Computed values

## tetragonal CaPbNb2O6 (space group #99)
MACE-MPA-0 (machine-learned potential) results
volume of the conventional unit cell (Z = 1): 135.8 Å³

## rhombohedral PtIn2SnO6 (space group #146)
HSE12 results
volume of the conventional unit cell (hexagonal axes, Z = 3): 377.8 Å³

## rhombohedral Cd3Y2O6 (space group #160)
MACE-MPA-0 (machine-learned potential) results
volume of the conventional unit cell (hexagonal axes, Z = 3): 545.9 Å³

## tetragonal NbCo4Zn4 (space group #139)
DFT (r2SCAN) results
volume of the conventional unit cell: 232.6 Å³
number of atoms in the cell: 18

## monoclinic NbS2ICl (space group #8)
r2SCAN+rVV10 results
volume of the conventional unit cell (Z = 4): 514.4 Å³

## orthorhombic BiGaO3 (space group #62)
DFT (r2SCAN) results
volume of the conventional unit cell: 233.4 Å³
number of formula units Z: 4

## RuIr (space group P3m1)
r2SCAN+rVV10 results
volume of the conventional unit cell (6 atoms): 83.06 Å³
volume per atom: 13.84 Å³

## tetragonal Mo2IrSi3 (space group #123)
r2SCAN-L results
volume of the conventional unit cell (Z = 1): 82.30 Å³